First-principles data

r2SCAN predicts that cubic Os2AlSi in Fm-3m has a magnetic moment of 0.00 μB per atom.
r²SCAN+rVV10 gives trigonal Sr2EuSe3 in P-3m1 a magnetic moment of 1.17 μB per atom.
r2SCAN predicts that orthorhombic FeRh6Pt5 in Immm has a magnetic moment of 0.00 μB per atom.
r2SCAN gives tetragonal Sr2CuN2 in I4/mmm (remark: the magnetic order is undecided) a magnetic moment of 0.20 μB per atom.
r²SCAN+rVV10 gives triclinic BaAg2AuBr8 in P-1 a magnetic moment of 0.00 μB per atom.
PBEsol gives orthorhombic Ti3V5Al in Imm2 a magnetic moment of 0.00 μB per atom.
r²SCAN+U predicts that orthorhombic CrTiO3(OH) in Pmc21 has a magnetic moment of 0.00 μB per atom.
HSE06+D3 gives zinc-blende ZnPo a magnetic moment of 0.00 μB per atom.
r2SCAN gives monoclinic Mg3Sb2 in P2/m a magnetic moment of 0.00 μB per atom.
r2SCAN gives orthorhombic La2BiInO7 in Imma a magnetic moment of 0.00 μB per atom.
r2SCAN gives face-centered cubic Ir a magnetic moment of 0.00 μB per atom.
PBEsol predicts that orthorhombic FeN2 in Pnnm has a magnetic moment of 0.02 μB per atom.
r²SCAN+D3(BJ) gives an ultrathin sheet of monoclinic CrTe2I in C2/m (layer count 2) a magnetic moment of 0.75 μB per atom.
optB88-vdW predicts that B2 HfRh has a magnetic moment of 0.00 μB per atom.
r2SCAN predicts that monoclinic Na4MgSi2Se6 in C2 has a magnetic moment of 0.00 μB per atom.
As measured, Li0.5Fe2Cr0.5O4 (alloy, spinel) has a saturation moment per atom of 0.231 μB. r²SCAN+U predicts that monoclinic LiFe4CrO8 in C2/m has a magnetic moment of 0.21 μB per atom.
r2SCAN predicts that HfZr3Co2 in Fmm2 has a magnetic moment of 0.00 μB per atom.
PBEsol gives tetragonal ScMn2Ga4 in I4/mmm a magnetic moment of 0.50 μB per atom.
Experiment gives NpMn2 (Fd-3m) a saturation moment per atom of 0.133 μB (Laves phase, polycrystal, 5 K, extrapolated to saturation). r2SCAN gives cubic NpMn2 in Fd-3m a magnetic moment of 0.62 μB per atom.
r2SCAN gives SrTiC in P4/nmm (remark: the magnetic order is undecided) a magnetic moment of 0.04 μB per atom.
HSE06 gives monoclinic Cu4ScRh3(SO4)8 in C2/m a magnetic moment of 0.00 μB per atom.
r2SCAN predicts that cubic TiVW2 in F-43m has a magnetic moment of 0.00 μB per atom.
r²SCAN+rVV10 gives Zn2Al2PN5 in Cc a magnetic moment of 0.00 μB per atom.
r2SCAN gives tetragonal SrP2Se6 in I4/mcm a magnetic moment of 0.00 μB per atom.